First-principles data

- Ca<sub>2</sub>Ag<sub>4</sub>In<sub>3</sub> [Cmce, no. 64]: r²SCAN average QTAIM charge of Ca 1.39 e, average QTAIM charge of Ag -0.64 e, average QTAIM charge of In -0.07 e
- C22H18N4O2 [P-1]: r²SCAN+rVV10 average QTAIM charge of C 0.23 e, average QTAIM charge of H 0.14 e, average QTAIM charge of O -1.23 e, average QTAIM charge of N -1.28 e
- ScRh<sub>6</sub>P<sub>4</sub> [P-6, no. 174]: r²SCAN average QTAIM charge of Sc 1.70 e, average QTAIM charge of Rh -0.18 e, average QTAIM charge of P -0.16 e
- La<sub>6</sub>SnGe<sub>2</sub> [Immm, no. 71]: r²SCAN average QTAIM charge of La 0.86 e, average QTAIM charge of Sn -2.02 e, average QTAIM charge of Ge -1.57 e
- CaYCu<sub>2</sub>Ge<sub>2</sub> [P-3m1, no. 164]: r²SCAN average QTAIM charge of Ca 1.42 e, average QTAIM charge of Y 1.76 e, average QTAIM charge of Cu -0.47 e, average QTAIM charge of Ge -1.12 e
- BiMgO(AsO<sub>4</sub>) [P-1, no. 2]: r²SCAN average QTAIM charge of Bi 1.96 e, average QTAIM charge of Mg 1.77 e, average QTAIM charge of As 2.83 e, average QTAIM charge of O -1.31 e
- Pr<sub>5</sub>Si<sub>3</sub> [I4/mcm, no. 140]: r²SCAN average QTAIM charge of Pr 1.08 e, average QTAIM charge of Si -1.80 e
- PuTiF<sub>6</sub> [P-1, no. 2]: r²SCAN+U average QTAIM charge of Pu 2.38 e, average QTAIM charge of Ti 2.23 e, average QTAIM charge of F -0.77 e
- Sc<sub>4</sub>MgNi [F-43m, no. 216]: r²SCAN average QTAIM charge of Sc 1.00 e, average QTAIM charge of Mg -0.62 e, average QTAIM charge of Ni -2.81 e
- Hf2Co3Si4 [Pbcn]: r²SCAN average QTAIM charge of Hf 1.60 e, average QTAIM charge of Co -0.78 e, average QTAIM charge of Si -0.21 e
- K3Cu3Nb2S8 [C2/c]: r²SCAN+rVV10 average QTAIM charge of K 0.85 e, average QTAIM charge of Cu 0.46 e, average QTAIM charge of Nb 1.81 e, average QTAIM charge of S -0.94 e
- Ti<sub>2</sub>Nb<sub>2</sub>Mo<sub>3</sub> [C2/m, no. 12]: r²SCAN average QTAIM charge of Ti 1.10 e, average QTAIM charge of Nb 0.17 e, average QTAIM charge of Mo -0.85 e
- CuCrTe<sub>4</sub> [C2/m, no. 12]: r²SCAN+rVV10 average QTAIM charge of Cu 0.20 e, average QTAIM charge of Cr 0.96 e, average QTAIM charge of Te -0.29 e
- NaAg<sub>2</sub>AuCl<sub>8</sub> [P2/m, no. 10]: r²SCAN+rVV10 average QTAIM charge of Na 0.88 e, average QTAIM charge of Ag 0.85 e, average QTAIM charge of Au 0.87 e, average QTAIM charge of Cl -0.43 e
- Y<sub>2</sub>Sc<sub>5</sub>Ni<sub>2</sub> [Cmce, no. 64]: r²SCAN average QTAIM charge of Y 0.27 e, average QTAIM charge of Sc 0.71 e, average QTAIM charge of Ni -2.04 e
- Mo<sub>2</sub>Ni<sub>6</sub>Ir [Fmmm, no. 69]: r²SCAN average QTAIM charge of Mo 0.74 e, average QTAIM charge of Ni -0.13 e, average QTAIM charge of Ir -0.74 e